- BaDyFe4O7 (P21): r²SCAN θ_CW without 4f moments -361 K